Computed values

Calculations on CrMo2Ta3 (P4/mmm) with PET-OMat-S (machine-learned potential) (remark: without LO-TO splitting) yield a highest Γ-point phonon frequency of 255 cm^-1.

Calculations on C54 Al2Ru with PET-OMAD-S (machine-learned potential) yield an average volume per atom of 13.7 Å³/atom.

Calculations on CdMgS4Zn2 (I-42m) (at 300 K) with r2SCAN yield a frequency at 50% cumulative lattice thermal conductivity for 100 nm grains of 53 cm^-1 and a frequency at 90% cumulative lattice thermal conductivity for 100 nm grains of 131 cm^-1.

Calculations on HfPd3Sc2 (Cmmm) with r2SCAN yield a plasma energy of 5.34 eV, a v_F,rms of 5.26 ×10⁵ m/s, a λ × ρ_0 of 9.71 ×10⁻¹⁶ Ω m², a minimum plasma frequency of 4.70 eV, a maximum plasma energy ħω_p of 5.81 eV and a resistivity × MFP along the best axis of 8.81 ×10⁻¹⁶ Ω m².

Calculations on the point defect V_Cd in Cd4SSe3 (Pmn21) (site 2a at 0 0.16 0, in the growth that favours it most) with r²SCAN+rVV10 with HSE06 band edges (remark: further charges may be stable) yield a charge-state -2 formation energy (E_F at the VB maximum) of 3.70 eV.

With PET-OMat-S (machine-learned potential), we obtain for Hg5SSe4 (R3m) a lowest ω_opt(Γ) (< 0 if imaginary) of 18.53 cm^-1.

With r²SCAN+rVV10, we obtain for K2GaI3 (Immm) an average volume per atom of 40.3 Å³/atom.

Calculations on CeO4Ra2 (Pbam) with r²SCAN shifted to the HSE06 gap yield a direct absorption onset at α = 1 μm⁻¹ of 4.17 eV, a calculated absorption onset energy minus bandgap of 0.24 eV, a direct absorption onset at α = 10 μm⁻¹ of 4.52 eV, a linear absorption coefficient (direct transitions, 589 nm) of 0.00 per μm and a theoretical maximum power conversion efficiency of a 0.5 μm thick solar cell from direct absorption of 0.0 %.

With r2SCAN, we obtain for BCu2Pd4 (C2/m) an interband part of Im ε(ω) at a photon energy of 3 eV of 8.6 and an interband part of Im ε(ω) at a photon energy of 5 eV of 5.7.

With r2SCAN, we obtain for a RhY3(031) slab (Pnma) a surface formation energy of 1.04 J/m^2.

With r²SCAN with HSE06 band edges, we obtain for the Sc3Al/ZrO2 interface (remark: a learned potential made the glass; doubtful) a p-type barrier height of 4.35 eV.

Calculations on TlFe2S2 (Cmcm) with r2SCAN yield a total magnetic moment per atom of 0.00 Bohr magnetons per atom.

With r2SCAN, we obtain for wolframite-type O4ScTa (P2/c) a 3d-projected electron count per Sc site in the occupied bands of 1.1, a mean energy of the filled scandium 3d states measured from the valence band edge of -2.64 eV, a 5d-projected electron count per Ta site in the occupied bands of 2.3, a mean energy of the filled tantalum 5d states measured from the valence band edge of -3.47 eV, a 2p-projected electron count per O site in the occupied bands of 4.9 and a mean energy of the filled oxygen 2p states measured from the valence band edge of -2.08 eV.

With r2SCAN, we obtain for Sc5Se4Si (I4/m) an electronic density of states at the Fermi level N(E_F) of 0.48 per eV per atom.

Calculations on VCoRuIr (Pmmm) with r2SCAN yield a total magnetic moment per atom of 0.00 Bohr magnetons per atom.

With HSE06, we obtain for CdK2Te4U (P2/m) a calculated E_gap of 1.40 eV.

Calculations on C3CaMg (Pmn21) with TASK yield an average electron effective mass of 0.58 m₀.

With r2SCAN, we obtain for Co3InMg2 (Cmmm) (on the lattice of Mg2Rh3In) (remark: doubtful: the run may have ended in a false, metastable or unconverged electronic or spin state) a lowest ω_opt(Γ) (< 0 if imaginary) of -597.1 cm^-1.

Calculations on amorphous Ta2O5–GeO2 (40.8 mol% Ta2O5, 59.2 mol% GeO2) with r2SCAN (remark: a learned potential made the glass) yield a static dielectric constant ε_0 of 12.868.

Calculations on Ba3MoO6 (R-3) with HSE06 yield a calculated E_gap of 3.76 eV.

Calculations on Cu2STe (R3m) with r2SCAN yield a total DOS at the Fermi energy calculated with SOC of 0.81 per eV per atom.

With r²SCAN+U, we obtain for Cr2InMnO6 (P1) a bulk modulus B_0 of 203 GPa.

With r2SCAN, we obtain for InSbO4 (P21/c) a bulk modulus B_0 of 190 GPa.

Calculations on Cu6Rh (R-3m) with r2SCAN yield an average volume per atom of 11.9 Å³/atom.

Calculations on Se vacancy in ZnBe2Se3 (Cc) (site 4a at 0.14 0.1 0.39, in the growth that favours it most) with r²SCAN with HSE06 band edges (remark: further charges may be stable) yield a charge-state +2 formation energy (E_F at the VB maximum) of -0.23 eV, a charge-state +1 formation energy (E_F at the VB maximum) of 1.31 eV, a charge-state 0 formation energy (E_F at the VB maximum) of 2.23 eV, a charge-state -1 formation energy (E_F at the VB maximum) of 5.11 eV, a charge-state -2 formation energy (E_F at the VB maximum) of 7.95 eV and a charge-state -3 formation energy (E_F at the VB maximum) of 12.07 eV.

With r²SCAN + spin-orbit coupling, we obtain for mobile electrons in Ag2Ga2STe3 (C2) a highest power factor normalised by the relaxation time at 600 K with a Seebeck coefficient of magnitude no less than 100 microvolts per K of 3.4 ×10¹⁰ W/(m K² s) and a highest power factor normalised by the relaxation time at 900 K with a Seebeck coefficient of magnitude no less than 100 microvolts per K of 9.0 ×10¹⁰ W/(m K² s).

With r²SCAN+rVV10, we obtain for BiSb2 (Cm) (remark: metallic, and in good metals electrons carry most of the heat) a Pugh's ratio B/G of 1.69, a compressional wave velocity of 2.95 km/s, a transverse speed of sound of 1.70 km/s, a mean sound velocity v_m of 1.88 km/s, a Debye characteristic temperature of 176 K and a minimum lattice contribution to the thermal conductivity of 0.35 W m⁻¹ K⁻¹.

Calculations on Al4PtRuY2 (Amm2) with r2SCAN yield a V_zz(Ru) of 5.76 ×10²¹ V/m², an asymmetry parameter of the electric field gradient at Ru of 0.77, a Ru quadrupolar coupling magnitude of 64.1 MHz and a highest zero-field quadrupole resonance frequency of the Ru nuclei of 17.6 MHz.

Calculations on kesterite-type Cu2S4SiZn with HSE06+D3 yield a calculated minimum direct band gap of 3.19 eV, a crystal density of 4.12 g/cm³ and an E_compound − E_competing phases of -25 meV/atom. In the lab, Cu2S4SiZn (orthorhombic wurtz-stannite, Pmn21) shows a density of 3.94 g/cm³ (observed). In the lab, Cu2S4SiZn (wurtz-stannite, Pmn21) shows a smallest direct gap of 3.48 eV (single crystal, E parallel to c, extrapolated to 0 K, piezoreflectance).

Calculations on Cl4LiY (I41/a) with r2SCAN yield an average net Bader charge per Li atom of 0.91 e, an average net Bader charge per Y atom of 2.22 e and an average net Bader charge per Cl atom of -0.78 e.

With r2SCAN, we obtain for AlPd4Si (Pnma) a real part of the dielectric constant at a wavelength of 633 nm of -0.43 and an ε_2 at 633 nm of 19.

Calculations on Cu2GeS3 (Imm2) (-2.25% uniaxial strain along [010]) with HSE06 (remark: without LO-TO splitting) yield a highest Γ-point phonon frequency of 432 cm^-1.